* ZnIrRh2 (P4/mmm): r2SCAN meta-GGA states at the Fermi level per eV per atom of its element (Rh 4d) 0.95, states at the Fermi level per eV per atom of its element (Ir 5d) 1.28, states at the Fermi level per eV per atom of its element (Zn 3d) 0.023
* Sr2MgPd4Al3 (P-4m2): r2SCAN meta-GGA states at the Fermi level per eV per atom of its element (Sr 4d) 0.43, states at the Fermi level per eV per atom of its element (Pd 4d) 0.18, states at the Fermi level per eV per atom of its element (Al 3p) 0.61
* Au4GaBi2Sb (P2/m): r2SCAN meta-GGA states at the Fermi level per eV per atom of its element (Sb 5p) 0.61
* Au5HfMg4 (P4/mmm): r2SCAN meta-GGA states at the Fermi level per eV per atom of its element (Hf 5d) 1.00, states at the Fermi level per eV per atom of its element (Au 5d) 0.063
* Ag5Pt2Ba12 (C2/m): r2SCAN meta-GGA states at the Fermi level per eV per atom of its element (Ba 5d) 0.74, states at the Fermi level per eV per atom of its element (Pt 5d) 0.054, states at the Fermi level per eV per atom of its element (Ag 4d) 0.014
* AlPt6La2Si (Pmmn): r2SCAN meta-GGA states at the Fermi level per eV per atom of its element (La 5d) 0.48, states at the Fermi level per eV per atom of its element (La 4f) 0.051, states at the Fermi level per eV per atom of its element (Pt 5d) 0.28, states at the Fermi level per eV per atom of its element (Al 3p) 0.44, states at the Fermi level per eV per atom of its element (Si 3p) 0.51
* AlMg5 (P-62m): r2SCAN meta-GGA states at the Fermi level per eV per atom of its element (Al 3p) 0.31
* Bi3Te2Se (P-3m1): r²SCAN+rVV10 states at the Fermi level per eV per atom of its element (Bi 6s) 0.001, states at the Fermi level per eV per atom of its element (Bi 6p) 0.025, states at the Fermi level per eV per atom of its element (Te 5s) 0.003, states at the Fermi level per eV per atom of its element (Te 5p) 0.008, states at the Fermi level per eV per atom of its element (Se 4p) 0.004